DFT results

| Formula | Space group | Theory | Coefficient of thermal expansion (CTE) in the a direction at 300 K [×10⁻⁶ K⁻¹] | Thermal expansion coefficient along the b axis at 300 K [×10⁻⁶ K⁻¹] | Lattice thermal expansion coefficient (1/c)(dc/dT) at 300 K [×10⁻⁶ K⁻¹] | expt. |
|---|---|---|---|---|---|---|
| GaAlP2 | R3m | r2SCAN meta-GGA | 4.5 | 4.5 | 4.1 | - |
| BaBiO(BO3) | No. 62 | r2SCAN meta-GGA | 29.0 | 11.6 | 7.9 | BaBiO(BO3) (phase not stated): linear thermal expansion coefficient 11 10⁻⁶/K (polycrystal, crystallized glass sample) |
| MgVO3 | No. 63 | r²SCAN+U | 4.7 | -2.8 | 3.3 | - |
| TaB | Cmcm | r2SCAN meta-GGA | 4.8 | 5.4 | 4.4 | - |
| Hf5Al2C3 | No. 166 | r2SCAN meta-GGA | 6.4 | 6.4 | 7.4 | - |
| Cu2HgSnTe4 | No. 121 | r²SCAN+rVV10 | 10.6 | 10.6 | 7.0 | - |